r²SCAN predicts that LaO8Sb2Y [I-4, No. 82] has a strongest infrared line of 682 cm-1, a strongest infrared line's intensity of 2800 km/mol, a total infrared intensity of 8896 km/mol and a highest polar longitudinal frequency of 780 cm-1.

r²SCAN gives SrEr2O4 [Pnma] a strongest infrared line of 263 cm-1, a strongest infrared line's intensity of 1794 km/mol, a total infrared intensity of 5296 km/mol and a highest polar longitudinal frequency of 629 cm-1.

r2SCAN and PBEsol+U gives CoGaSe8V3 [R3m, No. 160] a strongest infrared line of 253 cm-1, a strongest infrared line's intensity of 380 km/mol, a total infrared intensity of 972 km/mol and a highest polar longitudinal frequency of 338 cm-1.

r2SCAN+rVV10 and r2SCAN gives Br6OSr4 [P63mc, No. 186] a strongest infrared line of 363 cm-1, a strongest infrared line's intensity of 884 km/mol, a total infrared intensity of 2297 km/mol and a highest polar longitudinal frequency of 396 cm-1.

r2SCAN+rVV10 and r2SCAN predicts that C12H8AgF6N6P [P-1, No. 2] has a strongest infrared line of 583 cm-1, a strongest infrared line's intensity of 1069 km/mol, a total infrared intensity of 8055 km/mol and a highest polar longitudinal frequency of 3228 cm-1.

r2SCAN and HSE06 gives Ba3HoRu2O9 [P63/mmc] a strongest infrared line of 603 cm-1, a strongest infrared line's intensity of 4245 km/mol, a total infrared intensity of 16621 km/mol and a highest polar longitudinal frequency of 735 cm-1.

r2SCAN+rVV10 and r2SCAN gives AgBiSe3Sr [P21/m, No. 11] a strongest infrared line of 105 cm-1, a strongest infrared line's intensity of 407 km/mol, a total infrared intensity of 1748 km/mol and a highest polar longitudinal frequency of 184 cm-1.